Simulation summary

| crystal | symmetry | case | functional | cubic anharmonicity of the forces at classical thermal amplitudes as a percentage of the harmonic term | percent of heat-carrying phonon scattering due to four-phonon processes | percentage of κ_lat carried by phonon coherences |
|---|---|---|---|---|---|---|
| potassium metaantimonate (KSbO3) | Fd-3m | at 600 K | r2SCAN meta-GGA | 21 | 20 | 28 |
| spinel Rh2MgO4 | Fd-3m | at 600 K | r2SCAN meta-GGA | 20 | 6 | 2 |